Calculated properties

Compound; Symmetry; System; Functional; Remark; Result; experiment
LaPdGe2Si; I4mm; -; AM05; -; min. optical phonon freq. at Γ (imag. as negative) 99.91 cm⁻¹; -
Nb1 Rh3; Pm-3m, #221; (110) plane strained biaxially by +1.5%; PET-OMat-S (machine-learned potential); -; min. optical phonon freq. at Γ (imag. as negative) 123.7 cm⁻¹; -
SnPtS2Te2; P2/m; -3.6% uniaxial strain along [100]; optB88-vdW; -; min. optical phonon freq. at Γ (imag. as negative) 69.60 cm⁻¹; -
O3 W1; P-421m, #113; -; HSE06; -; min. optical phonon freq. at Γ (imag. as negative) 27.79 cm⁻¹; -
Hf6Ga2C; P4/mmm; on the lattice of Ti6Ga2C; MACE-MPA-0 (machine-learned potential); -; min. optical phonon freq. at Γ (imag. as negative) 91.74 cm⁻¹; -
Al1 Ga4 In1 Sb6; P3m1, #156; uniaxial strain ∥ [11-20]: -3%; r2SCAN; -; min. optical phonon freq. at Γ (imag. as negative) 27.53 cm⁻¹; -
ScCuCoGa; F-43m; on the lattice of ScIrCoGa; PBEsol; -; min. optical phonon freq. at Γ (imag. as negative) 114.1 cm⁻¹; -
ferroelectric NaNO2; -; external pressure of 10 GPa; PET-OMat-S (machine-learned potential); -; min. optical phonon freq. at Γ (imag. as negative) 179.7 cm⁻¹; -
As1 Hf2 P1 Rh2; P-4m2, #115; -; SevenNet-0 (machine-learned potential); -; min. optical phonon freq. at Γ (imag. as negative) 37.90 cm⁻¹; -
zinc-blende InSb; F-43m; +3% biaxial strain in the (111) plane; PBEsol; -; "min. optical phonon freq. at Γ (imag. as negative) 160.4 cm⁻¹; lattice thermal conductivity (κxx + κyy + κzz)/3 at 300 K 11.72 W m⁻¹ K⁻¹; κL (⊥ c, 300 K) 11.55 W m⁻¹ K⁻¹; c-axis component of the lattice thermal conductivity tensor at 300 K 12.06 W m⁻¹ K⁻¹; Tr(κL)/3 at 300 K with zero isotopic mass variance 11.78 W m⁻¹ K⁻¹"; "unstrained InSb (F-43m): thermal conductivity 0.166 W/(cm K), or 16.6 W/(m K) (298 K); unstrained InSb (cubic, F-43m): thermal conductivity 0.17 W/(cm K) (300 K); unstrained InSb (zincblende, F-43m): thermal conductivity 17 W/(m K) (298 K)"
Al1 Bi1 Br1 S4 Sb1; Cm, #8; (001) plane strained biaxially by -2.4%, remaining dimensions unchanged; r2SCAN+D3(BJ); -; min. optical phonon freq. at Γ (imag. as negative) 57.49 cm⁻¹; -
Au2 Si1 Te4 Zn1; I-4, #82; -; PBEsol; -; min. optical phonon freq. at Γ (imag. as negative) 22.03 cm⁻¹; -
Ga1 O3 Sn1; P-31m, #162; -; PBEsol; -; "min. optical phonon freq. at Γ (imag. as negative) 107.2 cm⁻¹; mean clamped-ion dielectric constant 4.402; lattice thermal conductivity (κxx + κyy + κzz)/3 at 300 K 26.13 W m⁻¹ K⁻¹; κL (⊥ c, 300 K) 31.88 W m⁻¹ K⁻¹; Tr(κL)/3 at 300 K with zero isotopic mass variance 26.84 W m⁻¹ K⁻¹; direction-averaged n(0) 2.098"; -
As2 In3 P1; I-4m2, #119; -; r2SCAN; -; "min. optical phonon freq. at Γ (imag. as negative) 52.94 cm⁻¹; lattice thermal conductivity (κxx + κyy + κzz)/3 at 300 K 31.45 W m⁻¹ K⁻¹; κL (⊥ c, 300 K) 33.15 W m⁻¹ K⁻¹; c-axis component of the lattice thermal conductivity tensor at 300 K 28.05 W m⁻¹ K⁻¹; Tr(κL)/3 at 300 K with zero isotopic mass variance 31.52 W m⁻¹ K⁻¹"; -
Ag1 Al1 Zr1; P-6m2, #187; uniaxial strain ∥ [0001]: -0.75%; PBEsol; -; min. optical phonon freq. at Γ (imag. as negative) 108.4 cm⁻¹; -
KSe8; I4/mmm; -; HSE06; -; min. optical phonon freq. at Γ (imag. as negative) -197.7 cm⁻¹; -
Sc2InYN4; C2/m; -; PBEsol; -; min. optical phonon freq. at Γ (imag. as negative) 116.5 cm⁻¹; -
L21 Co2FeAl; -; (001) plane strained biaxially by -2%; PBEsol; -; min. optical phonon freq. at Γ (imag. as negative) 247.1 cm⁻¹; -
Cd3 Cu4 Rh1; I4/mmm, #139; -; HISS; -; min. optical phonon freq. at Γ (imag. as negative) 69.01 cm⁻¹; -
Co1 Pd1; P4/mmm, #123; -; optB88-vdW; -; min. optical phonon freq. at Γ (imag. as negative) 156.9 cm⁻¹; -
Ca3 In1 O1; Pm-3m, #221; -; PBEsol; -; min. optical phonon freq. at Γ (imag. as negative) 110.4 cm⁻¹; -
NaLiAl2Se4; I-4; -; PBEsol; -; "min. optical phonon freq. at Γ (imag. as negative) 61.08 cm⁻¹; mean clamped-ion dielectric constant 4.936; direction-averaged n(0) 2.222; birefringence n∥ − n⊥ relative to the optic axis 0.021"; -
brownmillerite Ba2In2O5; -; (001) plane strained biaxially by +2%; PBEsol; -; min. optical phonon freq. at Γ (imag. as negative) 77.81 cm⁻¹; -
Ba2 Cu3 S5; Cmmm, #65; (001) plane strained biaxially by +1%; PBEsol; -; min. optical phonon freq. at Γ (imag. as negative) 35.46 cm⁻¹; -
Cd1 La3 O1; Pm-3m, #221; uniaxially strained by +2% along [110], zero transverse strain; PET-MAD-S 1.6 (machine-learned potential); -; min. optical phonon freq. at Γ (imag. as negative) 58.44 cm⁻¹; -
Mn1 Mo1 N2; P63/mmc, #194; -; PBEsol; not the ground state; min. optical phonon freq. at Γ (imag. as negative) 95.61 cm⁻¹; -
Cl6 Na1 Rb1 Te1; P312, #149; uniaxial strain ∥ [1-100]: -3.6%; PBEsol; -; "min. optical phonon freq. at Γ (imag. as negative) 18.04 cm⁻¹; mean clamped-ion dielectric constant 2.903; direction-averaged n(0) 1.704"; -
Ag1 Cu1 Ga2 O4; P-6m2, #187; (0001) plane strained biaxially by -3.6%; PET-OMat-S (machine-learned potential); -; min. optical phonon freq. at Γ (imag. as negative) 42.51 cm⁻¹; -
Al4 As1 Sb3; P3m1, #156; -; PBEsol; -; "min. optical phonon freq. at Γ (imag. as negative) 39.57 cm⁻¹; lattice thermal conductivity (κxx + κyy + κzz)/3 at 300 K 21.94 W m⁻¹ K⁻¹; κL (⊥ c, 300 K) 24.59 W m⁻¹ K⁻¹; c-axis component of the lattice thermal conductivity tensor at 300 K 16.64 W m⁻¹ K⁻¹; Tr(κL)/3 at 300 K with zero isotopic mass variance 22.25 W m⁻¹ K⁻¹"; -
Bi1 Cl6 In1; P312, #149; -; r2SCAN+D3(BJ); -; min. optical phonon freq. at Γ (imag. as negative) 28.59 cm⁻¹; -
Fe1 Nb1 V2; Fm-3m, #225; -; PBEsol; -; min. optical phonon freq. at Γ (imag. as negative) 242.3 cm⁻¹; -
Se8 Sn3 Te1; R-3m, #166; sheared by +0.75% between the [11-20] and [0001] axes; r2SCAN+D3(BJ); -; min. optical phonon freq. at Γ (imag. as negative) 55.79 cm⁻¹; -